First-principles data

Task: estimate the DFT-r2SCAN result for Ta6CN2 (P-31m).
Answer: modulus of elasticity in shear 140 GPa, elastic modulus 362 GPa, Poisson's ratio ν 0.30, density 15.5 g/cm3, bulk modulus 295 GPa and elastic anisotropy index Aᵁ 0.45

Task: estimate the PET-OMAD-S (machine-learned potential) result for Lu at the In position (Lu_{In}) in Pd3In (Pm-3m) (1 in every 8 substituted).
Answer: substitution energy -1.2 eV

Task: estimate the r2SCAN+rVV10 result for C13H12Br2N2Zn (P-1).
Answer: atomic volume 11 A^3/atom

Q: What does DFT-r2SCAN give for Ba2SrWO6 (Fm-3m)?
A: The average Bader charge of Ba is 1.62 e, the average Bader charge of Sr is 1.57 e, the average Bader charge of W is 3.16 e and the average Bader charge of O is -1.33 e.

Q: What does r2SCAN, against HSE06's band edges give for Fe on Ti's site in La2Ti2O7 (P21)?
A: The donor energy level below the bottom of the conduction band is 2.79 eV, the acceptor ionisation energy (EA − EV) is 1.88 eV and the trap depth of the deepest defect level, relative to the nearest band edge is 1.88 eV.

Q: What does DFT-PBEsol give for FeNi5As (P4/mmm)?
A: The total magnetic moment per atom is 0.7 μB per atom.

Task: estimate the DFT-r2SCAN result for Ba2Sr3Zn4 (P21/c).
Answer: saturation magnetic polarisation Js 0.010 T

Q: What does DFT-r2SCAN give for TaV2W3 (P4/mmm)?
A: The real part of the dielectric constant at a wavelength of 633 nm is -1.2 and the absorptive part ε2 of the complex permittivity for 633 nm light is 23.

Task: estimate the DFT-r2SCAN result for Mn5OsN2 (Cmmm) (remark: the magnetic order is undecided).
Answer: total magnetic moment per atom 0.5 μB per atom

Task: estimate the r2SCAN-L result for FePt6Ni (P4/mmm) (remark: doubtful).
Answer: spin polarization near the Fermi level -22.43 %

Q: What does r2SCAN with HSE06 band edges give for a H interstitial (H_{i}) in ScWN3 (R3c) (under the most favorable growth conditions for the defect)?
A: The E_form (EF at midgap) is 0.07 eV.

Task: estimate the HSE06+SOC result for negative charge carriers (e⁻) in Ba4Nb2O9 (P63/m).
Answer: Seebeck coefficient at 900 K and a carrier concentration of 1e+18 cm⁻³ -732 uV/K, Seebeck coefficient at 900 K and a carrier concentration of 1e+19 cm⁻³ -534 uV/K, Seebeck coefficient at 900 K and a carrier concentration of 1e+20 cm⁻³ -337 uV/K and Seebeck coefficient at 900 K and a carrier concentration of 1e+21 cm⁻³ -147 uV/K